Simulation summary

GGA-PBEsol predicts that AsGa4In2NP4 (P1) (+1% (100) biaxial strain, out-of-plane dimension fixed) has a lowest ω_opt(Γ) (< 0 if imaginary) of 64.13 1/cm.
B1WC gives silica (P6_322) a lowest ω_opt(Γ) (< 0 if imaginary) of 17.52 1/cm.
GGA-PBEsol gives L21 AlCo2Mn ((001) in-plane biaxial strain of -0.8%) a lowest ω_opt(Γ) (< 0 if imaginary) of 244.9 1/cm.
r²SCAN gives Bi2Mg2O7 (C2/m) a lowest ω_opt(Γ) (< 0 if imaginary) of -108.6 1/cm.
GGA-PBEsol gives TiRhNi2 (I4/mmm) (at 4.5 GPa) a lowest ω_opt(Γ) (< 0 if imaginary) of 180.8 1/cm.
GGA-PBEsol predicts that AuLaO2S (P2_1) ((001) in-plane biaxial strain of -3.6%) has a lowest ω_opt(Γ) (< 0 if imaginary) of 41.66 1/cm.
GGA-PBEsol predicts that cubic antiperovskite Ca3OSn ((110) in-plane biaxial strain of +2.25%) has a lowest ω_opt(Γ) (< 0 if imaginary) of 83.81 1/cm.
PET-MAD-S 1.6 (machine-learned potential) predicts that Pb3SSe3Sn (Cm) has a lowest ω_opt(Γ) (< 0 if imaginary) of 32.86 1/cm.